Simulation summary

Q: What does HSE give for RuSe2 (space group Pa-3)?
A: The volume of the conventional unit cell (Z = 4) is 208.7 Å³.

Task: estimate the r2SCAN+rVV10 result for Au1 Rb1 Te3 Ti1 (space group P2_1/m).
Answer: volume of the conventional unit cell 356.5 Å³ and number of formula units Z 2

Task: estimate the rev-vdW-DF2 result for Hf2 S1 (space group P6_3/mmc).
Answer: volume of the conventional unit cell (Z = 2) 113.5 Å³

Task: estimate the r2SCAN+rVV10 result for La1 Sc1 Se3 (space group Pnma).
Answer: volume of the conventional unit cell (Z = 4) 512.8 Å³ and volume per atom 25.64 Å³